First-principles data

hexagonal ScMoB4 (P6/mmm)
functional: DFT-r2SCAN
absorption of a small sphere in water (400 to 700 nm): 15 μm²/μm³
absorption of a small sphere in water (700 to 1350 nm): 5.4 μm²/μm³

tetragonal LiRhSi2 (P4/nmm)
functional: DFT (LDA)
density of states within about 0.2 eV of the Fermi level: 0.273 states/eV per atom

monoclinic KNa2CrH6 (P21/c)
functional: DFT-r2SCAN
Curie temperature: 22 K
mean field temperature: 30 K
Curie Weiss temperature: 30 K
magnon bandwidth: 9.7 meV
spin wave stiffness: 24 meV Å²
exchange stiffness: 0.22 pJ/m

monoclinic V5S8 (C2/m), point defect Zn_V (site 1 of 3), 1-in-10 replacement
functional: DFT-r2SCAN
remark: doubtful: it includes the strain energy of another functional's geometry
substitution energy: 1.65 eV

monoclinic Ba2InBiO (P21/m), temperature: 300 K
functional: r2SCAN+rVV10
lattice thermal conductivity within one 100 nm grain (a): 1.2 W/(m K)
lattice thermal conductivity within one 100 nm grain (b): 1.9 W/(m K)
lattice thermal conductivity within one 100 nm grain (c): 0.91 W/(m K)

orthorhombic ordered Sn0.5Ge0.5Se (Pmc21)
functional: DFT-HSE06
computed band gap: 1.13 eV

anti-Ruddlesden-Popper Na4OI2(001)/cubic Ge(100) stack
functional: r2SCAN+rVV10 with HSE06 band edges
valence offset (film less substrate): -1.84 eV
conduction offset (film less substrate): 1.21 eV

tetragonal Rb2NbCl4Br2 (I4/mmm)
functional: DFT-r2SCAN
volume: 30.0 Å³ per atom

rhombohedral ordered In0.75Al0.25P0.75As0.25 (R3m)
functional: DFT-PBEsol
remark: doubtful
mean electronic relative permittivity: 10.97
mean lattice thermal conductivity at 300 K: 21.80 W/(m K)
lattice thermal conductivity across the c axis at 300 K: 20.49 W/(m K)
lattice thermal conductivity along the c axis at 300 K: 24.41 W/(m K)
mean lattice thermal conductivity at 300 K with a single isotope of each element: 21.87 W/(m K)
long-wavelength refractive index (mean over directions): 3.313

In0.6Sn0.4O1.7 glass
functional: r2SCAN+rVV10
remark: a learned potential made the glass
harmonic heat capacity (500 K): 0.423 J/(g K)
harmonic heat capacity (600 K): 0.436 J/(g K)

orthorhombic AcAmZr2O7 (Imma)
functional: DFT-r2SCAN
hole mass (along b): 2.2 m_e
hole mass (along a): 45 m_e

monoclinic TiSi (C2/c)
functional: OFR2
density of states within about 0.4 eV of the Fermi level: 0.459 states/eV per atom

tetragonal Zn2SnON2(100) surface (I-4m2)
functional: DFT-r2SCAN
surface energy: 1.63 J/m²

rhombohedral Au2SbTe(11-20) surface (R-3m), 6.1 Å thick film
functional: DFT-HSE06
computed band gap: 0.00 eV

orthorhombic LaRhPd(011) surface (Imma), Rh-terminated, with La beneath and, on the other side, La-terminated, with RhPd2 beneath
functional: DFT-r2SCAN
mean surface energy: 1.34 J/m²
mean tensile surface stress averaged over directions: 1.9 N/m

trigonal TiSn3S6Te2 (P3m1)
functional: r2SCAN+D3(BJ)
remark: without LO-TO splitting
highest zone-center phonon frequency: 352 cm⁻¹

orthorhombic Ce3AuS6 (Cmc21)
functional: DFT-r2SCAN
computed least direct gap: 0.17 eV
computed band gap with spin-orbit coupling: 0.13 eV

3R-AgScO2, conduction electrons
functional: HSE06 + SOC
highest power factor over relaxation time (with a coefficient of at least 100 microvolt per K, 600 K): 13 ×10¹⁰ W/(m K² s)

orthorhombic CdPtSn2O6 (Cmmm)
functional: DFT-r2SCAN
nearest neighbours (Pt–O): 2.00 Å
nearest neighbours (Sn–O): 2.07 Å
nearest neighbours (Cd–O): 2.35 Å

monoclinic TaS3 (C2/m), neutral point defect V_S, 4i site at (0.45, 0, 0.59), S-rich conditions
functional: r2SCAN+rVV10
unrelaxed formation energy: 1.60 eV
change of net moment: 0.0 μB

CdGe0.25Si0.75As2 (I-42d), random alloy
functional: r2SCAN+rVV10
mean nearest neighbour distances (Ge–As): 2.43 Å
mean nearest neighbour distances (Si–As): 2.36 Å

orthorhombic Ge2Se3 (Cmcm)
functional: an independent-particle absorption spectrum (r2SCAN, shifted to HSE06's gap)
computed height of the onset of absorption above the band gap: 0.40 eV
birefringence at 589 nm: 0.259
refractive index at 589 nm: 3.03

hexagonal CrSnO2 (P63/mmc), +0.75% isotropic strain within the (11-20) plane
functional: HISS
net magnetic moment: 0.74 μB per atom

tetragonal BaAl3Si (I4mm)
functional: DFT-r2SCAN
mean interband ε2 from 800 to 2500 nm: 27